Computed values

| compound | space group | functional | result |
|---|---|---|---|
| tetragonal LuAu4 | I4/m, tetragonal | r2SCAN | principal component of the electric field gradient at the lutetium site -4.30 ×10²¹ V/m²; quadrupole asymmetry parameter for lutetium 0.00; magnitude of the Lu quadrupole coupling constant 363 MHz; highest NQR transition frequency for Lu 77.8 MHz |
| orthorhombic RuAsP | Pmn21, orthorhombic | r2SCAN | principal component of the electric field gradient at the ruthenium site 15.7 ×10²¹ V/m²; quadrupole asymmetry parameter for ruthenium 0.87; magnitude of the Ru quadrupole coupling constant 174 MHz; highest NQR transition frequency for Ru 47.1 MHz; principal component of the electric field gradient at the arsenic site -18.2 ×10²¹ V/m²; quadrupole asymmetry parameter for arsenic 0.87 |
| triclinic CaMg7Si8O24 | P1, triclinic | r2SCAN | principal component of the electric field gradient at the calcium site -4.67 ×10²¹ V/m²; quadrupole asymmetry parameter for calcium 0.81; magnitude of the Ca quadrupole coupling constant 4.61 MHz; highest NQR transition frequency for Ca 0.917 MHz |
| Mg3Pd | Pmmn | r2SCAN | principal component of the electric field gradient at the palladium site 2.12 ×10²¹ V/m²; quadrupole asymmetry parameter for palladium 0.51; magnitude of the Pd quadrupole coupling constant 33.9 MHz; highest NQR transition frequency for Pd 9.71 MHz |